{"formula": "Cr4AuGaC2", "sg": "P-6m2", "xc": "r2SCAN meta-GGA", "d ln μ/d ln V of the magnetic moment μ": 1.22, "B [GPa]": 151}
{"formula": "Ag2CdSiTeSe3", "sg": "Cm", "case": "electrons", "xc": "r²SCAN with spin–orbit coupling", "remark": "The undoped crystal's own electrons and holes change the coefficient by 10 μV/K or more up to 10¹⁸ per cm³ at 900 K, and the second set's often at heavier doping and lower temperature too. Those values hang on the gap, and on giving electrons and holes the same relaxation time. r2SCAN usually makes a gap too narrow. HSE06 gives these bands a gap of 1.20 eV", "maximum S²σ/τ at 900 K for abs(S) ≥ 100 μV/K [×10¹⁰ W/(m K² s)]": 6.9}
{"formula": "HfZr2Ru5B2", "sg": "P4/mbm, tetragonal", "xc": "r2SCAN meta-GGA", "ħω_p [eV]": 3.38, "Fermi-surface rms average of v_F [×10⁵ m/s]": 3.38, "electrical resistivity times electron MFP [×10⁻¹⁶ Ω m²]": 16.1, "plasma frequency along the direction where it is lowest [eV]": 3.33, "max. plasma freq. [eV]": 3.48, "ρ × λ (best axis) [×10⁻¹⁶ Ω m²]": 14.1}
{"formula": "CuInO(PO4)", "sg": "Pnma, orthorhombic", "case": "temp. 300 K", "xc": "r2SCAN meta-GGA", "cubic force at classical thermal amplitudes (% of harmonic)": 14}
{"formula": "Mo2GaC MAX phase", "xc": "r2SCAN meta-GGA", "spectral extent of optical hyperbolicity [eV]": 0.00, "avg. Im ε_inter for λ from 800 to 2500 nm": 31}
{"formula": "La2InFeO6", "sg": "R-3, rhombohedral", "case": "lattice fixed to that of La2GaFeO6", "xc": "PBEsol+DMFT", "largest lasting magnetic moment of any d shell in the paramagnetic regime [Bohr magnetons]": 4.637, "max. d-shell μ_inst [Bohr magnetons]": 4.671}
{"formula": "ScZr2Sn", "sg": "Cmcm, orthorhombic", "xc": "r2SCAN meta-GGA", "imaginary part of the interband dielectric function at 0.5 eV": 53, "imaginary part of the interband dielectric function at 0.75 eV": 53, "imaginary part of the interband dielectric function at 1 eV": 35, "imaginary part of the interband dielectric function at 1.25 eV": 35, "imaginary part of the interband dielectric function at 1.5 eV": 27, "imaginary part of the interband dielectric function at 2 eV": 22}
{"formula": "BaAu4", "sg": "C2/m", "xc": "r2SCAN meta-GGA", "avg. Im ε_inter for λ from 800 to 2500 nm": 28}
{"formula": "InAsS3", "sg": "Cmc21, orthorhombic", "xc": "r²SCAN+rVV10", "electric field gradient V_zz at In [×10²¹ V/m²]": 5.05, "(V_xx − V_yy)/V_zz at the In site": 0.09, "In NQCC (absolute value) [MHz]": 94.3, "highest NQR transition frequency for In [MHz]": 15.7, "electric field gradient V_zz at As [×10²¹ V/m²]": -7.82, "(V_xx − V_yy)/V_zz at the As site": 0.36}
{"formula": "InTe3", "sg": "Cmcm", "xc": "G0W0 from r²SCAN", "hot-electron lifetime at 2 eV (G0W0) [fs]": 6.4, "G0W0 electron inelastic scattering length at 2 eV [nm]": 6.0, "G0W0 electron inelastic scattering length at 5 eV [nm]": 2.2, "hot-hole lifetime at 2 eV (G0W0) [fs]": 7.3, "inelastic scattering length of holes at 2 eV in the G0W0 approximation [nm]": 5.2}
{"formula": "Tl2NpF6", "sg": "Cmcm", "xc": "r²SCAN+U", "calculated energy band gap [eV]": 2.5}
{"formula": "Y2NiCu3Ge4", "sg": "P-4m2", "xc": "r2SCAN meta-GGA", "imaginary part of the interband dielectric function at 0.5 eV": 65, "imaginary part of the interband dielectric function at 0.75 eV": 38, "imaginary part of the interband dielectric function at 1 eV": 25, "imaginary part of the interband dielectric function at 1.25 eV": 19, "imaginary part of the interband dielectric function at 1.5 eV": 19, "imaginary part of the interband dielectric function at 2 eV": 16}
{"formula": "Pd3In", "sg": "Pm-3m, cubic", "case": "+0.8% axial strain in the [110] direction", "xc": "r2SCAN meta-GGA", "lowest optical-branch frequency at the BZ center (negative for an imaginary mode) [cm⁻¹]": 115.4}
{"formula": "beta-bismuth arsenate", "case": "(110) biaxial strain, ε_∥ = -1.5%, ε_⊥ = 0", "xc": "HSE06+BSE", "refractive index at 589 nm including excitonic effects": 2.421, "observed": "unstrained BiAsO4 (β, I41/a): refractive index 2.2 (at 589 nm, only one index listed)"}
{"formula": "Ti2PbN", "sg": "R-3m", "xc": "r2SCAN meta-GGA", "average DOS within approximately ±0.4 eV of the Fermi level [states/eV per atom]": 0.604}
{"formula": "CsPb2PuBr8", "sg": "P2/m, monoclinic", "xc": "r²SCAN+rVV10", "saturation magnetization [T]": 0.13}